DFT results

## cubic Ti2MoAu (Fm-3m, cubic)
BEEF-vdW results
lowest zone-centre optic mode frequency (negative when imaginary): 152.0 1/cm

## rhombohedral ordered Mg0.5Cd0.5Se0.5Te0.5 (R3m, rhombohedral), (10-10) plane strained biaxially by -2%
PBEsol results
lowest zone-centre optic mode frequency (negative when imaginary): 32.90 1/cm

## orthorhombic ordered In0.5Ga0.5P0.5Sb0.5 (Pmm2, orthorhombic)
r2SCAN results
lowest zone-centre optic mode frequency (negative when imaginary): 61.65 1/cm
Tr(κL)/3 at 300 K: 19.01 W/(m·K)
mean phonon thermal conductivity κph at 300 K, excluding phonon-isotope scattering: 19.30 W/(m·K)

## cubic Hf3TaO (Pm-3m, cubic), uniaxial strain ∥ [110]: +3%
HSE06 results
lowest zone-centre optic mode frequency (negative when imaginary): 99.74 1/cm

## rhombohedral ordered NaMg0.5Hg0.5F3 (R3, rhombohedral)
PBEsol results
lowest zone-centre optic mode frequency (negative when imaginary): 103.4 1/cm
average electronic part of the relative permittivity: 2.355
orientationally averaged refractive index in the long-wavelength limit: 1.535
Δn (ne − no): -0.003

## Ag2CuSiTe4 (I-42m), +3% uniaxial strain along [001]
PET-OMAD-S (machine-learned potential) results
lowest zone-centre optic mode frequency (negative when imaginary): 43.38 1/cm

## tetragonal VTl2F4 (I4/mmm, tetragonal)
MACE-MPA-0 (machine-learned potential) results
remark: doubtful: it relaxed to a cell whose proportions differ from the given one's by over 8%
lowest zone-centre optic mode frequency (negative when imaginary): 26.93 1/cm

## tetragonal Zn2SnPbSb4 (I-4, tetragonal)
PET-OMat-S (machine-learned potential) results
lowest zone-centre optic mode frequency (negative when imaginary): 40.95 1/cm

## cubic ZnTa2N4 (Fd-3m, cubic)
r2SCAN+D3(BJ)-ATM results
lowest zone-centre optic mode frequency (negative when imaginary): -148.4 1/cm
Δn (ne − no): 0.000

## tetragonal ordered MgSi0.5Ge0.5Sb2 (I-4, tetragonal)
PBEsol results
lowest zone-centre optic mode frequency (negative when imaginary): 40.13 1/cm

## rhombohedral CuCrSe2 (R3m, rhombohedral), P = 10 GPa
PBEsol results
lowest zone-centre optic mode frequency (negative when imaginary): 95.99 1/cm

## rhombohedral Zr3SeS5 (R3, rhombohedral), (0001) plane strained biaxially by -1%
r2SCAN+D3(BJ) results
lowest zone-centre optic mode frequency (negative when imaginary): 66.39 1/cm

## SrPdF6 (Fm-3m), +3% biaxial strain in the (001) plane
r2SCAN+D3(BJ) results
lowest zone-centre optic mode frequency (negative when imaginary): 13.50 1/cm
average electronic part of the relative permittivity: 2.121
orientationally averaged refractive index in the long-wavelength limit: 1.456
Δn (ne − no): 0.004

## trigonal TiReS3Se (P3m1, trigonal)
r2SCAN+D3(BJ) results
lowest zone-centre optic mode frequency (negative when imaginary): 32.66 1/cm

## tetragonal Mg3Y2Zr (P4/mmm, tetragonal)
PET-OMAD-S (machine-learned potential) results
lowest zone-centre optic mode frequency (negative when imaginary): 90.22 1/cm

## triclinic AlPOSe3 (P1, triclinic)
r2SCAN+D3(BJ) results
lowest zone-centre optic mode frequency (negative when imaginary): 58.65 1/cm
average electronic part of the relative permittivity: 4.928
orientationally averaged refractive index in the long-wavelength limit: 2.220

## cubic MgRuPdIn (F-43m, cubic), (111) plane strained biaxially by -1.6%
PBEsol results
lowest zone-centre optic mode frequency (negative when imaginary): 157.3 1/cm

## rhombohedral In3Al2N3As2 (R3m, rhombohedral), P = 1.5 GPa
r2SCAN results
lowest zone-centre optic mode frequency (negative when imaginary): 29.07 1/cm

## rhombohedral SiCl3 (R-3, rhombohedral), P = 2 GPa
PET-OMAD-S+D3(BJ) (machine-learned potential) results
lowest zone-centre optic mode frequency (negative when imaginary): 49.80 1/cm

## AuAg4 (I4/m), at 2.5 GPa
EAM (force field) results
lowest zone-centre optic mode frequency (negative when imaginary): 97.23 1/cm

## tetragonal NaLi2BrI2 (I4/mmm, tetragonal), P = 1 GPa
PBEsol results
lowest zone-centre optic mode frequency (negative when imaginary): 45.31 1/cm
average electronic part of the relative permittivity: 3.913
orientationally averaged refractive index in the long-wavelength limit: 1.978
Δn (ne − no): -0.023

## tetragonal HfTiZnGa (I-4m2, tetragonal)
LDA results
lowest zone-centre optic mode frequency (negative when imaginary): 158.3 1/cm

## Pd2PtAg (P4/mmm)
HSE06 results
lowest zone-centre optic mode frequency (negative when imaginary): 78.76 1/cm

## tetragonal KCuGaBO4 (I-4, tetragonal)
r2SCAN results
lowest zone-centre optic mode frequency (negative when imaginary): 63.04 1/cm